Calculated properties

- SrAl3 in Cmcm, (100) surface: DFT-r2SCAN E_vac − EF 3.30 eV
- ScBiO4 in Cmmm, No. 65, +1% equibiaxial strain in (010): DFT (LDA) calculated band gap Eg 0.16 eV
- Ag3NOF8 in P4/n, (201) surface: r2SCAN+rVV10 surface energy per unit area 0.38 J/m²
- chalcopyrite cadmium germanium diarsenide, arsenic on the cadmium site, optimal growth conditions for forming the defect: r2SCAN+rVV10 with HSE06 band edges ΔEf(q = +3) with the Fermi energy at the VBM 2.01 eV, ΔEf(q = +2) with the Fermi energy at the VBM 1.45 eV, ΔEf(q = +1) with the Fermi energy at the VBM 1.17 eV, ΔEf(q = 0) with the Fermi energy at the VBM 1.69 eV, ΔEf(q = -1) with the Fermi energy at the VBM 2.56 eV
- Co4Si in I4/m, No. 87, ε_[001] = -1.5%, uniaxial: MACE-MPA-0 (machine-learned potential) cell volume per atom 10.7 Å³/atom
- red copper oxide in Pn-3m, No. 224, n-type carriers: HSE06 + SOC peak thermoelectric power factor per relaxation time at 600 K for a thermopower magnitude of 100 μV/K or more 11 ×10¹⁰ W/(m K² s), peak thermoelectric power factor per relaxation time at 900 K for a thermopower magnitude of 100 μV/K or more 24 ×10¹⁰ W/(m K² s)
- C17H14O7 in P-1, No. 2: r2SCAN+rVV10 electron effective mass mn* (density of states) 7.4 m_0, 300 K effective density of conduction-band states NC 5.1e+20 cm⁻³, CB1–CB2 separation 0.04 eV, effective hole mass 3.1 m_0, effective hole mass for density of states calculations 2.8 m_0, valence band effective density of states Nv at room temperature 1.2e+20 cm⁻³
- inverse trirutile V2WO6: r2SCAN+U V-site μ_spin magnitude (incl. SOC) 1.51 Bohr magnetons
- amorphous TiO2, thallium substitutional on titanium, averaged over sites: DFT-HSE06 (remark: this method missed its lab check; a learned potential made the glass) ε_vert(0→-1) − E_VBM 2.68 eV, E_CBM − ε_vert(0→-1) 1.56 eV, ε_vert(-2→-1) − E_VBM 1.92 eV, E_CBM − ε_vert(-2→-1) 2.32 eV, ε_vert(-2→-3) − E_VBM 3.66 eV, E_CBM − ε_vert(-2→-3) 0.58 eV
- CoPtNi2 in P4/mmm: rSCAN calculated band gap Eg 0.00 eV
- MAX-phase V2GeC: DFT-r2SCAN V 3d electron count per atom (filled states) 3.9, centroid of the occupied V 3d PDOS (EF = 0) -2.83 eV, Ge 4s electron count per atom (filled states) 1.4, centroid of the occupied Ge 4s PDOS (EF = 0) -9.19 eV, Ge 4p electron count per atom (filled states) 2.9, centroid of the occupied Ge 4p PDOS (EF = 0) -3.89 eV
- sulvanite-type copper tantalum selenide: GW (G0W0 from r2SCAN) quasiparticle renormalization factor Z at the VBM 0.73, Z(CBM) 0.76
- tetragonal Sr3Ti2O7 (001) covered by tetragonal TiAl (110): r2SCAN+rVV10 (remark: this method failed a lab check: work of separation) separation work 2.01 J/m²
- corundum-type Mg4Ta2O9 in P-3c1, Mg on Ta's site, in the growth that favours it most: r2SCAN with HSE06 band edges (remark: further charges may be stable) defect formation energy E^f for a mid-gap Fermi level 2.72 eV
- TbAsSe in Pnma, No. 62, temperature: 600 K: DFT-r2SCAN third-order force as a percentage of the second-order force for classical thermal displacements 24, 100 × τ_4ph⁻¹/τ_total⁻¹ for heat-carrying modes 14, coherence contribution to lattice thermal conductivity in percent 5
- Ti4AlAsN2 in P-6m2, No. 187: DFT-r2SCAN Vzz at the Al nucleus -4.48 ×10²¹ V/m², EFG asymmetry (Al) 0.00, modulus of the aluminum nuclear quadrupole coupling e²Qq/h 15.9 MHz, highest ν_NQR(Al) 4.77 MHz, Vzz at the As nucleus -8.30 ×10²¹ V/m², EFG asymmetry (As) 0.00
- a-HfO2–largely disordered AlHf interface, interfacial oxygen 4.5 nm⁻²: r2SCAN with HSE06 band edges (remark: a learned potential made the glass; doubtful) EF − Ev at the interface 4.505 eV
- SrCa8Bi6 in R-3, No. 148: r2SCAN+rVV10 and r2SCAN frequency of the most intense IR-active phonon 171 1/cm, intensity of the strongest IR band 1059 km/mol, sum of IR intensities 3116 km/mol, maximum polar LO phonon wavenumber 202 1/cm
- PdGa2S4 in C2/m, No. 12, constrained to the FeGa2S4 lattice: TASK DOS near EF (about ±0.2 eV) 0.580 states/eV per atom
- PaSc3Pd12 in P4/mmm, No. 123: DFT-r2SCAN ρ_calc 10.56 g/cm³, formation energy with respect to competing phases 0 meV per atom, crystal binding energy relative to isolated atoms 5.10 eV per atom, total DOS at the Fermi energy 0.25 per eV per atom
- Sr3(BO3)2 in R-3c: DFT-r2SCAN hole polaron coupling constant α 7.2, Fröhlich coupling constant αe 2.7
- La3FeGe2 in Pnma, No. 62: DFT-r2SCAN ΔEf -0.64 eV per atom
- Rb4TlCu3F12 in Im-3m: r2SCAN+U energy above the ground-state hull 64 meV per atom, ρ_calc 5.31 g/cm³, E_form (SOC) -2.345 eV per atom
- Ni7Pt3 in C2/m, No. 12: DFT-r2SCAN worst-axis ρ0λ 8.63 ×10⁻¹⁶ Ω m², charge-current spin polarization Pj 35 %